Computed values

Q: What does r2SCAN+rVV10 give for amorphous Zn69Ga19Sn12 oxide (remark: a learned potential made the glass; this method failed its lab check; its conductivities tend to be low)?
A: The Allen–Feldman κ at 600 K is 0.882 W/m-K.

Task: estimate the HSE06+D3 result for BiGa₄As₃ (P4̄3m).
Answer: E_f -0.26 eV per atom

Q: What does r2SCAN+rVV10 give for Pu₂CeK₃Se₆ (C2/m)?
A: The absolute difference between majority- and minority-spin VBM energies is 1.65 eV and the absolute difference between majority- and minority-spin CBM energies is 1.00 eV.

Task: estimate the PBEsol result for CuAuBa₂ (Amm2).
Answer: Hill-averaged Poisson ratio 0.298, speed of sound (longitudinal, polycrystalline) 2.473 km/s, polycrystalline transverse sound velocity 1.327 km/s and θ_D^el 139.9 K